Calculated properties

DFT (PBEsol) gives Hf3Sc2Zn (P4/mmm) a cell volume per atom of 20.5 Å³/atom.
r2SCAN meta-GGA predicts that RaPbF6 (R-3) has a cell volume per atom of 15.9 Å³/atom.